Computed values

Q: What does r2SCAN+SOC give for PbSnZnS3 (lead tin zinc sulfide) (I4mm, no. 107)?
A: The formation energy from the elements is -0.52 eV/atom.

Q: What does DFT (r2SCAN) give for RbSrPO4 (Pnma, no. 62)?
A: The NN P–O separation is 1.54 Å, the NN Sr–O separation is 2.58 Å and the NN Rb–O separation is 2.77 Å.

Q: What does DFT (r2SCAN) give for intermetallic BaNiIr2 (R-3m, no. 166)?
A: The Bader partial charge averaged over Ba sites is 1.31 e, the Bader partial charge averaged over Ni sites is 0.00 e and the Bader partial charge averaged over Ir sites is -0.66 e.

Q: What does DFT (r2SCAN) give for intermetallic MgCu5 (P-62m, no. 189)?
A: The principal EFG component Vzz at the Mg site is 0.34 ×10²¹ V/m², the asymmetry parameter of the electric field gradient at Mg is 0.00, the Mg quadrupolar coupling magnitude is 1.65 MHz and the highest ν_NQR(Mg) is 0.494 MHz.

Task: estimate the r2SCAN+rVV10 shifted to the HSE06 gap result for BiPdCl6 (bismuth palladium chloride) (C2/m, no. 12).
Answer: long-wavelength index of refraction 2.49, ion-clamped dielectric constant 6.22, long-wavelength birefringence 0.684, refractive-index anisotropy at 589 nm 1.368, photon energy hν at the 1 per micron onset of direct absorption 1.34 eV and calculated E_onset − Eg 0.19 eV

Q: What does r2SCAN+U give for Mn2AsO6 (P42/mnm, no. 136)?
A: The solar absorptance of an opaque sample is 72 %, the daylight transmittance of a 10 nm film is 73 %, the width of the photon-energy range with hyperbolic dispersion is 0.00 eV and the average interband contribution to Im(ε) in the 800–2500 nm range is 8.8.

Task: estimate the r2SCAN+D3(BJ)-ATM result for a neutral Ag-on-Al antisite in BaAg2AlSe4 (I222) (32-atom cell).
Answer: mean density of states in a window of roughly ±0.4 eV centred on EF 0.398 states/eV per atom

Task: estimate the PET-OMat-S (machine-learned potential) result for AuGaTe2 (gold gallium telluride) (I-42d, no. 122).
Answer: C44 26.16 GPa, VRH Poisson's ratio 0.302, polycrystalline longitudinal sound velocity 3.163 km/s, vt (polycrystal) 1.684 km/s and Debye temperature ΘD from the average sound velocity 177.9 K